Computed values

When Co4FeInO7 (P6_3/mmc, No. 194) is calculated with r2SCAN, the magnetic moment is 0.00 μB per formula unit.
When CeMgRbTe3 (Cmcm, No. 63) is calculated with r2SCAN+rVV10, the magnetic moment is 0.00 μB per formula unit.
We ran LDA on MgPt2 (Fd-3m, No. 227) and found that its magnetic moment is 0.00 μB per formula unit.
We ran r2SCAN on O4TaV (Pmc2_1, No. 26) (remark: another spin order may be lower) and found that its magnetic moment is 2.00 μB per formula unit.
When Fe3Mg3O16P4 (P1, No. 1) is calculated with r2SCAN+U, the magnetic moment is 4.00 μB per formula unit.
We ran r2SCAN on Mg2MnPt9 (P4/mmm, No. 123) and found that its magnetic moment is 4.15 μB per formula unit.
We ran r2SCAN+rVV10 on Au3Rb3Sb2 (R-3m, No. 166) and found that its magnetic moment is 0.00 μB per formula unit.
We ran r2SCAN on F7InNa2Ni (Imma, No. 74) and found that its magnetic moment is 0.00 μB per formula unit.
We ran r2SCAN on K3CdNp2O9 (P-3m1) and found that its magnetic moment is 0.00 μB per formula unit.
We ran r2SCAN on Al3Co2Cu (C2/m, No. 12) (remark: another spin order may be lower) and found that its magnetic moment is 2.17 μB per formula unit.
When InMo2N5Th (R3, No. 146) is calculated with r2SCAN+rVV10, the magnetic moment is 0.00 μB per formula unit.
When MnO2Se2Sr2Zn (P3m1, No. 156) is calculated with rSCAN (remark: another spin order may be lower), the magnetic moment is 5.00 μB per formula unit.